{"compound": "AgAlSe2(103) (I-42d) grown on La2SiO5(010) (P21/c)", "method": "r²SCAN+rVV10 with HSE06 band edges", "valence band offset E_v(AgAlSe2) − E_v(La2SiO5) [eV]": 1.70, "conduction band offset E_c(AgAlSe2) − E_c(La2SiO5) [eV]": -2.23}
{"compound": "BP(110) (F-43m) grown on NdRhO3(100) (Pnma)", "method": "r²SCAN+rVV10 with HSE06 band edges", "remark": "4f levels left out", "valence band offset E_v(BP) − E_v(NdRhO3) [eV]": 1.62, "conduction band offset E_c(BP) − E_c(NdRhO3) [eV]": 1.31}
{"compound": "KCl(100) (Fm-3m) grown on GeAsSe(001) (Pnna)", "method": "r²SCAN+rVV10 with HSE06 band edges", "valence band offset E_v(KCl) − E_v(GeAsSe) [eV]": -1.44, "conduction band offset E_c(KCl) − E_c(GeAsSe) [eV]": 2.88}
{"compound": "OsAs2(010) (Pnnm) grown on InP(110) (F-43m)", "method": "r²SCAN+rVV10 with HSE06 band edges", "valence band offset E_v(OsAs2) − E_v(InP) [eV]": -0.130, "conduction band offset E_c(OsAs2) − E_c(InP) [eV]": -0.258}
{"compound": "Fm-3m MgO(100) on F-43m InAs(110), fit 2", "method": "r²SCAN+rVV10 with HSE06 band edges", "valence band offset E_v(MgO) − E_v(InAs) [eV]": -1.39, "conduction band offset E_c(MgO) − E_c(InAs) [eV]": 5.02}
{"compound": "ZrO2(100) (Pca21) grown on GaF3(01-12) (R-3c)", "method": "r²SCAN+rVV10 with HSE06 band edges", "valence band offset E_v(ZrO2) − E_v(GaF3) [eV]": 3.06, "conduction band offset E_c(ZrO2) − E_c(GaF3) [eV]": 0.80}
{"compound": "InGaP2(112) (P-4m2) [zincblende (110)] grown on AgInS2(110) (I-42d), lattice match 2", "method": "r²SCAN+rVV10 with dielectric-dependent hybrid r²SCAN band edges", "remark": "not checked against measurements", "valence band offset E_v(InGaP2) − E_v(AgInS2) [eV]": 0.58, "conduction band offset E_c(InGaP2) − E_c(AgInS2) [eV]": 0.72}
{"compound": "ZnS(110) (F-43m) grown on Si3Ge(112) (P-4m2) [diamond structure (110)], lattice match 4", "method": "r²SCAN+rVV10 with HSE06 band edges", "remark": "this method missed its lab check", "valence band offset E_v(ZnS) − E_v(Si3Ge) [eV]": -1.96, "conduction band offset E_c(ZnS) − E_c(Si3Ge) [eV]": 0.62}
{"compound": "Ca3WO6(10-1) (P21/c) grown on MgSe(100) (Fm-3m)", "method": "r²SCAN+rVV10 with HSE06 band edges", "valence band offset E_v(Ca3WO6) − E_v(MgSe) [eV]": -1.77, "conduction band offset E_c(Ca3WO6) − E_c(MgSe) [eV]": 0.32}
{"compound": "ZnGeP2(110) (I-42d) grown on CuAlS2(110) (I-42d)", "method": "r²SCAN+rVV10 with HSE06 band edges", "remark": "not checked against measurements", "valence band offset E_v(ZnGeP2) − E_v(CuAlS2) [eV]": 0.76, "conduction band offset E_c(ZnGeP2) − E_c(CuAlS2) [eV]": -0.50}
{"compound": "AlInP2(100) (P-4m2) [zincblende (110)] grown on CaF2(110) (Fm-3m)", "method": "r²SCAN+rVV10 with HSE06 band edges", "valence band offset E_v(AlInP2) − E_v(CaF2) [eV]": 6.22, "conduction band offset E_c(AlInP2) − E_c(CaF2) [eV]": -1.08}
{"compound": "BaSiF6(11-20) (R-3m) grown on InSe(0001) (P-6m2)", "method": "r²SCAN+rVV10 with HSE06 band edges", "valence band offset E_v(BaSiF6) − E_v(InSe) [eV]": -4.75, "conduction band offset E_c(BaSiF6) − E_c(InSe) [eV]": 4.46}